According to LDA, plutonium disilicide (space group P6/mmm, #191) (remark: not the ground state) has a volume of the unit cell (3 atoms) of 51.94 Å³.

At the r²SCAN level, CsLuSeTe (space group R3m) shows a volume of the unit cell (hexagonal axes, Z = 3) of 415.6 Å³ and a volume per atom of 34.64 Å³.

According to r²SCAN+rVV10, Mn6Mo2W (space group Fmmm) (remark: doubtful) has a volume of the unit cell of 508.9 Å³ and a number of formula units Z of 4.

At the MACE-MPA-0 (machine-learned potential) level, CaPbAg2Bi2 (space group Cm) shows a volume of the unit cell (12 atoms) of 336.8 Å³.

According to MACE-MPA-0 (machine-learned potential), VCo (space group Pm-3m, #221) has a volume of the unit cell of 24.02 Å³, a number of atoms in the cell of 2 and a volume per atom of 12.01 Å³.

At the r²SCAN+rVV10 level, TlBrCl (space group I41, #80) shows a volume of the unit cell (Z = 8) of 789.6 Å³.

At the r²SCAN level, stannite Cu2HgGeS4 (space group I-42m, #121) shows a volume of the unit cell (16 atoms) of 318.2 Å³ and a volume per atom of 19.89 Å³.

According to r²SCAN, MgAg4Zn4 (space group I4/mmm, #139) has a volume of the unit cell of 286.9 Å³, a number of formula units Z of 2 and a volume per atom of 15.94 Å³.